orthorhombic Ti3Sn by HISS → unit cell volume (Z = 4) 278.7 Å³
AsS2BrF6 (P1) by r²SCAN+D4 → unit cell volume (10 atoms) 169.6 Å³
cerium pentaphosphate (P1) by DFT (r2SCAN) → unit cell volume (40 atoms) 549.2 Å³
Hf2ZrWN4 (P2/m) by PET-OMat-S (machine-learned potential) → unit cell volume 91.09 Å³, number of formula units Z 1